Simulation summary

Compound, Space group, Theory, Remark, Result
tetragonal RuNiGe2, No. 123, PET-OMat-S (machine-learned potential), -, volume of the unit cell (4 atoms) 54.19 Å³
orthorhombic Ta4Nb3W3, No. 38, HSE06 hybrid DFT, -, cell volume (20 atoms) 343.7 Å³
monoclinic Sc4Nb2Sn3C3, No. 15, r2SCAN meta-GGA, -, cell volume (48 atoms) 823.2 Å³
hexagonal Mg2RhSi3, No. 194, r2SCAN meta-GGA, -, conventional cell volume (Z = 4) 384.5 Å³
orthorhombic NaCuZrTe3, No. 62, GGA-PBEsol, -, unit cell volume 633.0 Å³; number of formula units Z 4
orthorhombic MnSTe, No. 29, MACE-MPA-0 (machine-learned potential), -, volume of the conventional unit cell 245.5 Å³; number of formula units Z 4
monoclinic LiMnF4, No. 13, r2SCAN meta-GGA, -, unit-cell volume 127.8 Å³; number of formula units Z 2; volume per atom 10.65 Å³
PuIn2, Cmmm, GGA-PBEsol, not the ground state, conventional cell volume 141.0 Å³; number of atoms in the cell 6
rhombohedral Ta2VB4C, No. 166, r2SCAN meta-GGA, -, cell volume (hexagonal axes) 218.2 Å³; number of atoms in the cell 24
orthorhombic Hg5S3SeTe, No. 44, GGA-PBEsol, -, unit cell volume 558.0 Å³; number of formula units Z 2
orthorhombic ZnHg3Se4, No. 38, PET-OMAD-S (machine-learned potential), -, unit cell volume 456.3 Å³; number of formula units Z 2; volume per atom 28.52 Å³
La2CoFeO6, R-3, r²SCAN+U, -, "volume of the unit cell (hexagonal axes, 30 atoms) 347.4 Å³"
Ge2SnSeTe2, Immm, PET-OMat-S (machine-learned potential), -, unit-cell volume (Z = 2) 328.3 Å³
trigonal In2AlGaSSe3, No. 156, PBE+D3(BJ), -, unit cell volume 207.3 Å³; number of formula units Z 1
tetragonal La2ScO2, No. 139, SevenNet-l3i5 (machine-learned potential), -, volume of the unit cell (Z = 2) 277.5 Å³
monoclinic Rb3Bi3Te2SSe3, No. 8, optB88-vdW, -, conventional cell volume (Z = 2) 828.3 Å³
cubic CaRh2O4, No. 227, GGA-PBE, -, unit cell volume (56 atoms) 715.7 Å³; volume per atom 12.78 Å³
orthorhombic Ba8Cu5AuZn2, No. 42, GGA-PBEsol, -, volume of the unit cell 2057 Å³; number of formula units Z 4
Li6YLuAs4, C2/m, PET-OMat-S (machine-learned potential), -, volume of the conventional unit cell (Z = 2) 415.3 Å³
La2Zr2O7 pyrochlore, -, SCAN, -, conventional cell volume (Z = 8) 1259 Å³
monoclinic InSc3STe5, No. 8, r²SCAN+rVV10, -, cell volume V 600.9 Å³; number of formula units Z 2
triclinic Ag4Al3, No. 2, r2SCAN meta-GGA, -, volume of the conventional unit cell (7 atoms) 114.5 Å³
zircon-type NdCrO4, -, MACE-MPA-0 (machine-learned potential), -, cell volume 357.7 Å³; number of atoms in the cell 24
cubic Pd2InMg, No. 225, SevenNet-0 (machine-learned potential), -, cell volume V (16 atoms) 274.5 Å³; volume per atom 17.16 Å³